Simulation summary

Crystal, Space group, Functional, Result
molybdenum dioxide, Fd-3m, r2SCAN meta-GGA, cell volume V (48 atoms) 552.6 Å³; volume per atom 11.51 Å³
TaMoVCrC2, P4mm, r2SCAN meta-GGA, cell volume V 68.65 Å³; number of atoms in the cell 6
BaAg4La, F-43m, LAK, cell volume V 657.5 Å³; number of formula units Z 4
IrSbTe, Pca21, r2SCAN meta-GGA, cell volume V (12 atoms) 268.2 Å³
LaYAl2O6, P-3m1, MACE-MPA-0 (machine-learned potential), cell volume V 128.7 Å³; number of formula units Z 1
Cu2SiTe3, Pnnm, HSE06 hybrid DFT, cell volume V (Z = 4) 660.0 Å³
InAlSn4N2, P-6m2, r2SCAN meta-GGA, cell volume V 163.0 Å³; number of atoms in the cell 8; volume per atom 20.37 Å³
SbB3N4, Pmm2, DFT-LDA, cell volume V (8 atoms) 98.88 Å³
YCuGe2, Cmcm, r2SCAN meta-GGA, cell volume V (Z = 4) 293.8 Å³
TiNiGe, Pnma, PET-OMat-S (machine-learned potential), cell volume V 168.0 Å³; number of formula units Z 4
Sn2PtSSe5, Cm, rev-vdW-DF2, cell volume V (Z = 2) 446.0 Å³
In2P2S2Te3Se3, P1, DFT (PBEsol), cell volume V 348.0 Å³; number of formula units Z 1; volume per atom 29.00 Å³
Zr6TcAs2, P-62m, DFT (PBEsol), cell volume V 173.8 Å³; number of formula units Z 1; volume per atom 19.31 Å³
diamond-cubic germanium, Fd-3m, DFT (PBEsol), cell volume V 182.4 Å³; number of atoms in the cell 8; volume per atom 22.80 Å³
NbWGeSi3, Amm2, r2SCAN meta-GGA, cell volume V 173.0 Å³; number of formula units Z 2
Ta3Ag, Pm-3n, DFT (PBEsol), cell volume V 138.9 Å³; number of atoms in the cell 8
PbGe2Se3, P-3m1, DFT-LDA, cell volume V (Z = 1) 137.7 Å³
Pd3Ir2NiSi3, Pm, SevenNet-l3i5 (machine-learned potential), cell volume V (Z = 1) 124.7 Å³
W8Re, I4/mmm, SCAN+rVV10, cell volume V 278.7 Å³; number of formula units Z 2
BaIBr, Pnma, HSE06 hybrid DFT, cell volume V (Z = 4) 455.2 Å³
Y2MnBBi, Cmce, r2SCAN+rVV10, cell volume V 1696 Å³; number of atoms in the cell 80
Sc2AlGaO6, R3, SevenNet-l3i5 (machine-learned potential), cell volume V (hexagonal axes) 315.6 Å³; number of formula units Z 3; volume per atom 10.52 Å³
Y3HfN4, Cmmm, MS-PBEl, cell volume V 220.0 Å³; number of formula units Z 2
La2MgNi4Si3, P-4m2, r2SCAN meta-GGA, cell volume V (Z = 1) 166.8 Å³